| Crystal | Space group | Functional | Result |
|---|---|---|---|
| orthorhombic Ti2CSi | Imm2 | HSE06 | unit-cell volume (Z = 2) 96.93 Å³; volume per atom 12.12 Å³ |
| rhombohedral Sr2Ca(BO3)2 | R-3m | r²SCAN | unit cell volume (hexagonal axes) 424.7 Å³; number of formula units Z 3 |
| trigonal GeSb2O6 | P312 | r2SCAN+rVV10 | volume of the conventional unit cell (Z = 1) 110.2 Å³ |
| orthorhombic Fr2NaGaCl3F3 | Fmm2 | r2SCAN+D3(BJ)-ATM | unit-cell volume (40 atoms) 968.7 Å³ |
| orthorhombic TiTaSiGe | Pmn2_1 | PET-OMat-S (machine-learned potential) | volume of the unit cell (Z = 2) 130.0 Å³ |
| orthorhombic Sn2ZrGeSi4O16 | Fmmm | PBEsol | unit cell volume (Z = 4) 946.6 Å³ |
| trigonal InAl2N3 | P3m1 | HSE06 | unit cell volume (12 atoms) 144.0 Å³; volume per atom 12.00 Å³ |
| tausonite (strontium titanium trioxide) | - | PBEsol | unit cell volume (5 atoms) 59.27 Å³ |
| monoclinic lutetium digermanate (Lu2Ge2O7) | C2/m | HISS | volume of the unit cell 297.0 Å³; number of atoms in the cell 22; volume per atom 13.50 Å³ |
| CoAu5In4 | Cm | r²SCAN | cell volume V (20 atoms) 401.3 Å³ |
| Fe4IrAl5 | P4/mmm | SevenNet-l3i5 (machine-learned potential) | unit cell volume 120.8 Å³; number of atoms in the cell 10 |
| orthorhombic Li2NiAl4 | Cmcm | r²SCAN | cell volume 424.5 Å³; number of atoms in the cell 28 |